Q: What does r²SCAN give for InScNa2Se4 (P2/m, No. 10)?
A: The electron mass (along a) is 0.22 m_e, the electron mass (along b) is 0.40 m_e and the electron mass (normal to the ab plane) is 1.7 m_e.

Task: estimate the r²SCAN result for LiGaPO4F (P-1, No. 2).
Answer: electron mass (at 17° from the normal to the ac plane) 0.48 m_e, electron mass (at 19° from [1−11]) 0.54 m_e and electron mass (at 15° from a) 0.58 m_e

Task: estimate the r²SCAN+U result for ZnNi2O4 (Cm).
Answer: electron mass (at 2° from [101]) 0.84 m_e, electron mass (at 22° from [10−1]) 1.1 m_e and electron mass (along b) 1.1 m_e

Q: What does r²SCAN+rVV10 give for Hg(AsF6)Br (P1)?
A: The electron mass (along a) is 0.20 m_e, the electron mass (at 5° from c) is 0.96 m_e and the electron mass (at 5° from the normal to the ac plane) is 1.2 m_e.

Task: estimate the r²SCAN+rVV10 result for Bi2CsCl7 (Cmmm, No. 65).
Answer: electron mass (along c) 0.096 m_e, electron mass (along a) 1.3 m_e and electron mass (along b) 1.8 m_e

Task: estimate the r²SCAN+U result for α-Cr2SrO4.
Answer: electron mass (along a) 1.4 m_e, electron mass (along b) 2.4 m_e and electron mass (along c) 3.0 m_e

Task: estimate the r²SCAN+rVV10 result for C11H15FN2O5 (C2, No. 5).
Answer: electron mass (along b) 5.4 m_e and electron mass (at 17° from the normal to the ab plane) 23 m_e

Task: estimate the r²SCAN result for Tl2CdNp3O12 (C2/m).
Answer: electron mass (along b) 24 m_e

Q: What does r²SCAN+rVV10 give for ZnC2S2O6F6 (R-3, No. 148)?
A: The electron mass (in the ab plane) is 1.1 m_e.

Task: estimate the r²SCAN result for ScK2Si4O10F (I4/m, No. 87).
Answer: electron mass (in the ab plane) 0.55 m_e and electron mass (along c) 0.53 m_e

Q: What does r²SCAN+rVV10 give for Bi4SiTe7 (P-3m1)?
A: The electron mass (in the ab plane) is 0.26 m_e and the electron mass (along c) is 1.2 m_e.

Task: estimate the r²SCAN result for NpCuF6 (I4/m, No. 87).
Answer: electron mass (in the ab plane) 3.0 m_e

Task: estimate the r²SCAN+U result for Ni5ZrO10B2 (Pmc21, No. 26).
Answer: electron mass (along a) 0.75 m_e and electron mass (along c) 8.4 m_e

Task: estimate the r²SCAN+U result for Mo2LaSrO8 (I-4, No. 82).
Answer: electron mass (in the ab plane) 4.3 m_e and electron mass (along c) 11 m_e

Q: What does r²SCAN+rVV10 give for FrHBr2 (C2/c, No. 15)?
A: The electron mass (at 6° from [10−1]) is 0.41 m_e and the electron mass (across that direction) is 0.38 m_e.

Task: estimate the r²SCAN+rVV10 result for C13H15N3O2S (P-1, No. 2).
Answer: electron mass (at 16° from [110]) 8.7 m_e, electron mass (at 19° from c) 28 m_e and electron mass (at 30° from a) 40 m_e

Task: estimate the r²SCAN+rVV10 result for ThCu2K2Se4 (C2/m, No. 12).
Answer: electron mass (along c) 0.56 m_e, electron mass (along b) 0.56 m_e and electron mass (normal to the bc plane) 6.1 m_e

Q: What does r²SCAN+rVV10 give for C16H16F3NO4 (P-1, No. 2)?
A: The electron mass (at 2° from a) is 4.6 m_e, the electron mass (at 20° from the normal to the ac plane) is 14 m_e and the electron mass (at 16° from [01−1]) is 28 m_e.

Task: estimate the r²SCAN+U result for KMoO5PCl (P4/nmm, No. 129).
Answer: electron mass (in the ab plane) 7.0 m_e

Task: estimate the r²SCAN+rVV10 result for C18H12N2S2 (C2, No. 5).
Answer: electron mass (along b) 2.2 m_e, electron mass (at 5° from the normal to the ab plane) 4.9 m_e and electron mass (at 5° from a) 19 m_e

Task: estimate the r²SCAN+rVV10 result for RhCuTlBr6 (C2, No. 5).
Answer: electron mass (at 19° from [101]) 5.2 m_e, electron mass (at 23° from a) 11 m_e and electron mass (along b) 16 m_e

Task: estimate the r²SCAN+rVV10 result for NaTlIn2I4 (P2/m).
Answer: electron mass (along [101]) 0.24 m_e, electron mass (along b) 0.28 m_e and electron mass (along [10−1]) 0.57 m_e

Q: What does r²SCAN+rVV10 give for ThIn2Cl6 (P21/c, No. 14)?
A: The electron mass (at 11° from c) is 5.9 m_e, the electron mass (along b) is 8.9 m_e and the electron mass (at 11° from the normal to the bc plane) is 9.1 m_e.

Q: What does r²SCAN+U give for FeMg3Ca4Si8O24 (P1, No. 1)?
A: The electron mass (at 8° from a) is 8.0 m_e and the electron mass (at 8° from the normal to the ac plane) is 14 m_e.

Task: estimate the r²SCAN result for IrGaLi4O6 (C2, No. 5).
Answer: electron mass (along b) 1.1 m_e and electron mass (along a) 1.2 m_e

Q: What does r²SCAN give for Nb6SrO16 (Amm2, No. 38)?
A: The electron mass (along a) is 0.33 m_e, the electron mass (along b) is 2.4 m_e and the electron mass (along c) is 2.8 m_e.

Q: What does r²SCAN+rVV10 give for Ca2AgTlCl6 (R3, No. 146)?
A: The electron mass (in the ab plane) is 0.86 m_e and the electron mass (along c) is 1.6 m_e.

Q: What does r²SCAN give for Ta2SnO6 (C2/m, No. 12)?
A: The electron mass (along b) is 0.57 m_e, the electron mass (at 17° from [101]) is 1.5 m_e and the electron mass (along [10−1]) is 12 m_e.

Task: estimate the r²SCAN+rVV10 result for YNH15B3 (Cmc21, No. 36).
Answer: electron mass (along a) 0.55 m_e, electron mass (along b) 0.77 m_e and electron mass (along c) 16 m_e

Task: estimate the r²SCAN result for Mo2LuNaO8 (I-4, No. 82).
Answer: electron mass (in the ab plane) 1.6 m_e and electron mass (along c) 17 m_e

Task: estimate the r²SCAN result for SnPbNa2F6 (R3, No. 146).
Answer: electron mass (in the ab plane) 0.71 m_e and electron mass (along c) 0.68 m_e

Task: estimate the r²SCAN result for BaSbO2F (Cmcm, No. 63).
Answer: electron mass (along c) 0.49 m_e, electron mass (along a) 0.80 m_e and electron mass (along b) 28 m_e